DFT results

| Compound | Space group | Functional | Remark | Formation energy [eV per atom] | expt. |
|---|---|---|---|---|---|
| MgYSc | P4/nmm | PBEsol | - | 0.0 | - |
| tetragonal Cs₇Cd₃Br₁₃ | I4/mcm, #140 | r2SCAN+rVV10 | - | -1.7 | - |
| monoclinic Ag₂CdGeS₄ | Pc, #7 | r2SCAN | - | -0.4 | - |
| hexagonal SrAuAs | P6₃/mmc, #194 | r2SCAN | - | -1.1 | - |
| trigonal LiV₂Br₆ | P3̄1m, #162 | r2SCAN+U+rVV10 | - | -1.2 | - |
| orthorhombic PbMgO(CO₃) | Pnma, #62 | HSE06 | - | -1.8 | - |
| zinc-blende MgTe | - | HSEsol | - | -1.0 | MgTe (phase not stated): formation enthalpy = -50 kcal/mol, or -1.08 eV/atom (298 K) |
| orthorhombic Sc₆Rh₅Pd | Immm, #71 | r2SCAN | - | -1.0 | - |
| Zn2SeS | P-4m2 | HSE06 | - | -0.9 | - |
| rhombohedral In₅AlP₂As₄ | R3, #146 | rSCAN | doubtful: it includes the strain energy of another functional's geometry | -0.4 | - |
| tetragonal RuCo₃CuAl₃ | P4mm, #99 | MACE-MPA-0 (machine-learned potential) | - | -0.3 | - |
| FrBaAs | Pnma | r2SCAN+rVV10 | - | -1.0 | - |
| orthorhombic Ti₂O₃ | Pbca, #61 | r2SCAN+U | - | -3.1 | Ti2O3 (R-3c): formation enthalpy = -1520 kJ/mol (298 K) |
| orthorhombic Rb₂TlCo₂F₇ | Imm2, #44 | r2SCAN+U | - | -2.5 | - |
| rhombohedral KRhSe₂ | R3̄m, #166 | PET-OMAD-S (machine-learned potential) | - | -0.7 | - |
| monoclinic ordered PtGeTe₀.₅S₀.₅ | P2₁, #4 | GAM | - | -0.2 | - |